First-principles data

| crystal | symmetry | case | method | remark | result |
|---|---|---|---|---|---|
| VMnC | P4/mmm, no. 123 | - | r2SCAN | - | cell volume per atom 11.1 Å^3/atom |
| Ba2RuO3 | Immm, no. 71 | - | r2SCAN | - | elastic stiffness C11 138 GPa; elastic stiffness C12 70.4 GPa; elastic stiffness C13 89.0 GPa; elastic stiffness C22 130 GPa; elastic stiffness C23 64.8 GPa; elastic stiffness C33 169 GPa |
| Al2(AsO4)(OH)3 | C2/m, no. 12 | - | r2SCAN | - | ΔE_hull 0.0 meV per atom; cohesive energy per atom 4.87 eV per atom; ρ_calc 3.05 g cm⁻³ |
| MgMnCu2S4 | I-42m, no. 121 | - | r2SCAN | - | DOS near E_F (about ±0.4 eV) 0.431 states/eV per atom; degree of spin polarisation around E_F 75.10 %; highest spin magnetic moment among all atomic sites 3.757 μB |
| amorphous Hf0.1667Si0.1667O0.6667 | - | point defect Pb_{Hf}, E_F = E_VBM, μ_Pb = E(fcc Pb), μ_Hf = E(hcp Hf), energies per atom, average over sites | r2SCAN | the same calculation in HSE06 failed its lab check; a learned potential made the glass | ΔH_f of the defect, charge state +1 8.73 eV; ΔH_f of the defect, charge state 0 8.80 eV; ΔH_f of the defect, charge state -1 10.46 eV; ΔH_f of the defect, charge state -2 11.77 eV |
| KZrF5 | Immm | (001) surface, 13.7 Å film | LDA | - | calculated bandgap energy 5.73 eV |
| Zr2NiN | Cmcm, no. 63 | - | r2SCAN | - | distance between the nearest zirconium and nitrogen atoms 2.25 Å; first-neighbor distance r(Ni–Ni) 2.56 Å |
| RbAsP2O8 | P-3, no. 147 | - | HSE06 | - | calculated minimum direct band gap 5.62 eV; calculated band gap in the presence of spin-orbit coupling 5.47 eV |
| Ba2CeThO6 | P2_1/c, no. 14 | - | r2SCAN | - | electron density-of-states effective mass 48 m_e; conduction-band effective DOS at room temperature 8.4e+21 cm^-3; splitting between the lowest and second-lowest conduction bands 0.00 eV; hole effective mass 1.6 m_e; density-of-states mass m_d* for holes 2.0 m_e; N_V (300 K) 7e+19 cm^-3 |
| LN-type ZnTiO3 | - | - | rigid-ion Morse (force field) | - | compression modulus 203 GPa |
| YbPd2Si2 | I4/mmm | neutral Yb vacancy, 25-atom cell, from the pure elements | revTPSS | doubtful: it includes the strain energy of another functional's geometry | E_f 4.27 eV |
| ZrTa4S8 | P6_3/mmc, no. 194 | - | HSE06 | - | calculated band gap in the presence of spin-orbit coupling 0.00 eV |
| MgNiP2O7 | P-1, no. 2 | - | r²SCAN+U | - | root mean square displacement (RMSD) of P along the crystallographic a axis at 298 K 0.067 Å; root mean square displacement (RMSD) of P along the crystallographic b axis at 298 K 0.060 Å; u_rms of P along c at 298 K 0.063 Å; root mean square displacement (RMSD) of O along the crystallographic a axis at 298 K 0.087 Å; root mean square displacement (RMSD) of O along the crystallographic b axis at 298 K 0.085 Å; u_rms of O along c at 298 K 0.088 Å |
| Ca2ZnGe2O7 | P-421m | holes | r²SCAN + SOC | - | S (300 K, doping 1e+18 cm⁻³) 735 μV K⁻¹; S (300 K, doping 1e+19 cm⁻³) 536 μV K⁻¹; S (300 K, doping 1e+20 cm⁻³) 339 μV K⁻¹; S (300 K, doping 1e+21 cm⁻³) 147 μV K⁻¹ |
| P63/mmc AuSn(10-11) on F-43m ZnTe(100) | - | - | r²SCAN+rVV10 | - | shortest nearest-neighbor distance across the interface 2.56 Å |
| SrEuTl2 | P4/mmm | - | r2SCAN | - | real part of the relative permittivity at 633 nm -8.0; imaginary permittivity ε″ at 633 nm 14 |